Calculated properties

* Co2Cu2Al3 (C2/m, #12): DFT-LDA density of states N(E) averaged over approximately E_F ± 0.2 eV 0.641 states/eV per atom
* PtAgF6 (R-3), at 4 GPa: DFT (PBEsol) (remark: doubtful: a missing or small moment may come from starting with too little spin, or none) density of states N(E) averaged over approximately E_F ± 0.2 eV 0.922 states/eV per atom
* Li2CaSr3 (P4/mmm, #123), with the lattice vectors of Sr3CaZn2: HSE06 hybrid DFT density of states N(E) averaged over approximately E_F ± 0.2 eV 0.864 states/eV per atom
* FeSi-type MnSi: HSE06 hybrid DFT density of states N(E) averaged over approximately E_F ± 0.2 eV 0.303 states/eV per atom, spin polarization near the Fermi level -11.12 %, max. atomic spin moment m_s 2.810 Bohr magnetons [measured: ordered moment = 0.4 μB (B20, for Mn, approximate, low-temperature helical phase)]
* Pt5Rh, film, in (100) orientation,, thickness ≈ 10 Å, Ir substituted for the outermost Pt: HSE06 hybrid DFT density of states N(E) averaged over approximately E_F ± 0.2 eV 0.954 states/eV per atom
* L12 Pt3V, (001) in-plane biaxial strain of +2%: r2SCAN-L density of states N(E) averaged over approximately E_F ± 0.2 eV 1.094 states/eV per atom, spin polarization near the Fermi level 65.88 %, max. atomic spin moment m_s 1.576 Bohr magnetons, strain energy E_s 9.852 meV per atom, avg. in-plane stress (+ = tension) 5.566 GPa [measured: unstrained Pt3V (phase not stated): ordered moment = 1 μB (for V, 1.7 K, atomically ordered)]
* T′-phase CuLa2O4, (100) biaxial strain, ε_∥ = -2.25%, ε_⊥ = 0: r2SCAN meta-GGA density of states N(E) averaged over approximately E_F ± 0.2 eV 0.106 states/eV per atom, strain energy E_s 14.38 meV per atom, avg. in-plane stress (+ = tension) -7.578 GPa
* TaNbMoMn (P4mm), (110) surface, 6.6 Å film: MS0 (remark: doubtful: the cells may be in different spin or electronic states, so their differences needn't come from the stated change) density of states N(E) averaged over approximately E_F ± 0.2 eV 0.825 states/eV per atom
* Co4Nb2Si3 (P-3m1, #164), with the lattice vectors of Nb2Co4Al3: DFT (PBEsol) density of states N(E) averaged over approximately E_F ± 0.2 eV 0.776 states/eV per atom, spin polarization near the Fermi level -35.21 %, max. atomic spin moment m_s 1.062 Bohr magnetons, MCA energy (positive for easy-axis anisotropy) 0.065 meV per atom, MCA energy density (+ easy axis, − easy plane) 0.801 MJ/m³, μ_orb of the most magnetic element 0.034 Bohr magnetons
* PdMg2O3 (Immm, #71), applied [100]–[010] shear of +4.5%: DFT (PBEsol) density of states N(E) averaged over approximately E_F ± 0.2 eV 0.617 states/eV per atom, strain energy E_s 4.948 meV per atom, shear stress τ 3.510 GPa
* Pt2Cu3Al2 (R3m), (11-20) surface, 5.5 Å film: DFT-LDA density of states N(E) averaged over approximately E_F ± 0.2 eV 0.398 states/eV per atom
* CdGeAs2 (P-4m2, #115): MN12-SX density of states N(E) averaged over approximately E_F ± 0.2 eV 0.071 states/eV per atom